DFT results

r2SCAN meta-GGA run on monoclinic LuScCr4Si4 (space group P21/m, #11) finished: maximum local magnetic moment = 2.77 μB, saturation magnetization = 0.00 T, unsigned degree of spin polarisation at EF = 0.00 %, lowest energy among non-FM spin configurations, referenced to FM = -133 meV per magnetic atom